Ga2GeO5 [Pnnm]; r2SCAN meta-GGA; Ge–O nearest-neighbor distance: 1.74 Å; Ga–O nearest-neighbor distance: 1.89 Å
triclinic BaCu2GeS3Se [P1, no. 1], n-type carriers; HSE06 + spin-orbit coupling; absolute Seebeck coefficient S(T = 900 K) at doping level N = 1e+18 cm⁻³: -531 μV K⁻¹; absolute Seebeck coefficient S(T = 900 K) at doping level N = 1e+19 cm⁻³: -334 μV K⁻¹; absolute Seebeck coefficient S(T = 900 K) at doping level N = 1e+20 cm⁻³: -155 μV K⁻¹
rhombohedral MnO24P6Zr4 [R-3, no. 148], at 300 K; r2SCAN+U; third- to second-order force ratio F_3/F_2 in percent at classical thermal displacements: 13; percent 4-phonon contribution to τ⁻¹ of heat-carrying phonons: 21; coherences' conductivity κ_C as a percentage of total lattice thermal conductivity: 35
1T-PtSe2 [P-3m1, no. 164]; r2SCAN+rVV10; V_zz at the Se nucleus: -7.28 ×10²¹ V/m²; η of the EFG at Se: 0.00
tetragonal As4BaCu6 [I4/mmm, no. 139]; r2SCAN meta-GGA; 450 nm reflectance: 20 %; 550 nm reflectance: 21 %; 633 nm reflectance: 69 %; 650 nm reflectance: 72 %
ZnBeS2 [Pmc21], electrons; r2SCAN + spin-orbit coupling; absolute Seebeck coefficient S(T = 600 K) at doping level N = 1e+18 cm⁻³: -599 μV K⁻¹; absolute Seebeck coefficient S(T = 600 K) at doping level N = 1e+19 cm⁻³: -402 μV K⁻¹; absolute Seebeck coefficient S(T = 600 K) at doping level N = 1e+20 cm⁻³: -216 μV K⁻¹; absolute Seebeck coefficient S(T = 600 K) at doping level N = 1e+21 cm⁻³: -97 μV K⁻¹
I-42d CuAlTe2(110) on F-43m ZnTe(110); r2SCAN+rVV10 with HSE06 band edges (remark: this method missed its lab check); CBO (CuAlTe2 − ZnTe): 0.24 eV
B-O5Ta2 [C2/c, no. 15], Sb_Ta; r2SCAN with HSE06 band edges; charge-state transition level (+/0) referenced to the VBM: 0.82 eV; donor ionization energy (+/0): 3.87 eV; charge-state transition level (0/2-) referenced to the VBM: 3.81 eV; charge-state transition level (0/2-) under the CBM: 0.88 eV
trigonal CaInY [P3m1, no. 156]; r2SCAN meta-GGA; (ρλ)_max (worst transport axis): 79.4 ×10⁻¹⁶ Ω m²
Ba2NbN3 [C2/c]; r2SCAN meta-GGA; elastic constant C44: 23.4 GPa; elastic constant C55: 38.3 GPa; elastic constant C66: 19.4 GPa; elastic constant C15: -10.3 GPa; elastic constant C25: -8.2 GPa; elastic constant C35: -3.7 GPa
cubic CeMnNi4 [F-43m, no. 216]; TASK (remark: doubtful); electronic DOS in a window of about ±0.4 eV centered on the Fermi energy: 0.730 states/eV per atom; spin polarization around the Fermi energy: -53.33 %; largest single-site spin moment (m_max): 4.208 μB
α-GaGeTe, at 600 K; r2SCAN+rVV10; median velocity of phonons carrying heat along the worst-conducting direction: 1.0 km s⁻¹; median lifetime of phonons carrying heat along the worst-conducting direction: 60 ps
monoclinic F8Lu2Sr [C2/m, no. 12]; r2SCAN meta-GGA (remark: has imaginary modes); largest imaginary phonon frequency: -30 cm⁻¹; upper limit of the phonon spectrum: 513 cm⁻¹; highest LO phonon frequency at Γ: 501 cm⁻¹
Sc2Zn6Ge3 [P-62m]; r2SCAN meta-GGA; unscreened free-carrier plasma energy ħω_p: 2.24 eV; lowest bare plasma energy over all polarisations: 2.09 eV; lowest-energy plasmon: 14.87 eV; opaque-surface solar absorptance α_sol: 42 %; light transmittance τ_v of a 10 nm layer: 11 %; width of the hyperbolic region: 0.00 eV
monoclinic AuBr4K [P21/c, no. 14]; r2SCAN+rVV10; Pugh's ratio B/G: 2.60; longitudinal speed of sound: 2.19 km s⁻¹; speed of sound (transverse waves): 1.11 km s⁻¹; v_m: 1.24 km s⁻¹; Debye temp.: 117 K; lower limit of lattice thermal conductivity: 0.25 W m-1 K-1
trigonal HgSe2Te2Zn3 [P3m1, no. 156]; PET-MAD-S 1.6 (machine-learned potential); lowest zone-center optical phonon frequency (negative if imaginary): 24.77 cm⁻¹
monoclinic H6N3OP [P21/c, no. 14]; r2SCAN+rVV10; mean Bader basin volume V_Bader of P: 3.4 Å³; mean Bader basin volume V_Bader of O: 17.5 Å³; mean Bader basin volume V_Bader of N: 18.0 Å³; mean Bader basin volume V_Bader of H: 3.1 Å³
monoclinic C4Cr2TaW [C2/m, no. 12], on the lattice of TaWV2C4; PBEsol+DMFT; max. long-lived d moment (PM state): 0.970 μB; highest instantaneous on-site magnetic moment of the d electrons: 2.096 μB; quasiparticle mass enhancement: 1.944
C20H10CoN12 [P-1]; r2SCAN+rVV10; magnetic moment: 0.00 μ_B/atom
rhombohedral La2O6PbTi [R3, no. 146]; r2SCAN meta-GGA (remark: doubtful); hole eff. mass (directional harmonic avg.): 1.700 m0
NaNdO2 [I41/amd]; r2SCAN meta-GGA; heat of formation: -2.87 eV per atom
rhombohedral B2O6ScY [R-3, no. 148], at 300 K; r2SCAN meta-GGA; κ_lat: 8.8 W m-1 K-1; isotopically pure κ_ph: 8.9 W m-1 K-1; lattice thermal conductivity at a grain size of 100 nm: 5.9 W m-1 K-1; lattice heat diffusivity: 3.6 mm²/s; constant-volume volumetric heat capacity ρc_v: 2.43 MJ/(m³ K); heat-capacity-weighted mean anharmonic linewidth relative to frequency (%): 1.7
Na2Zn(OH)4 [P21/c]; r2SCAN meta-GGA; elastic constant C46: -2.1 GPa
orthorhombic HfO8TiZr2 [C222, no. 21], -1.5% biaxial strain in the (010) plane; GGA-PBEsol; lowest zone-center optical phonon frequency (negative if imaginary): 57.96 cm⁻¹; average electronic part of the relative permittivity: 4.842; mean long-wavelength refractive index: 2.201
Ta2C [P-31m], (10-10) surface, 17.1 Å film; HSE06 hybrid DFT; E_vac − E_F: 3.39 eV
rhombohedral AuRh2Y4 [R-3m, no. 166]; r2SCAN meta-GGA; 4d-projected local density of states at the Fermi level per eV per yttrium atom: 0.59; 4d-projected local density of states at the Fermi level per eV per rhodium atom: 0.25; 5d-projected local density of states at the Fermi level per eV per gold atom: 0.087
monoclinic BiInNa2Se4 [P2/m, no. 10]; r2SCAN+rVV10; E_above_hull: 14 meV per atom; energy of cohesion: 3.21 eV per atom; density ρ: 5.67 g/cc; formation energy E_f calculated with spin–orbit coupling (SOC): -0.883 eV per atom
Mg3AgIn2 [P4/mmm]; r2SCAN meta-GGA; bulk modulus B: 52 GPa
orthorhombic AsBa3O6 [Cmc21, no. 36]; r2SCAN meta-GGA; As–O nearest-neighbor distance: 1.70 Å; Ba–O nearest-neighbor distance: 2.52 Å
K6Au2Se3S [R3]; PET-OMAD-S (machine-learned potential); G_Hill: 7.30 GPa; Hill-averaged Young's modulus: 19.36 GPa; maximum phonon frequency at Γ (simulation cell): 331.3 cm⁻¹; mixing enthalpy with respect to R-3c K3AuSe2 and R-3c K3AuS2: 1.164 meV per atom; Poisson's ratio (Voigt–Reuss–Hill average): 0.326; aggregate compressional wave velocity V_P: 2.749 km s⁻¹
trigonal Al2MgPt2Y [P-3m1, no. 164]; r2SCAN meta-GGA; mean atomic volume: 18.2 Å3/atom
wurtzite CdO [P63mc]; r2SCAN + spin-orbit coupling (remark: The undoped crystal's own electrons and holes change the coefficient by 10 μV/K or more up to 10¹⁹ per cm³ at 300 K, up to 10²⁰ at 600 K and up to 10²⁰ at 900 K, and the second set's often at heavier doping and lower temperature too. Those values, of which some even have their sign reversed, hang on the gap, and on giving electrons and holes the same relaxation time. r2SCAN usually makes a gap too narrow. HSE06 gives these bands a gap of 1.10 eV); intrinsic thermopower at 300 K with a scattering rate proportional to the density of states: -201 μV K⁻¹; intrinsic thermopower at 600 K with a scattering rate proportional to the density of states: -96 μV K⁻¹; intrinsic thermopower at 900 K with a scattering rate proportional to the density of states: -69 μV K⁻¹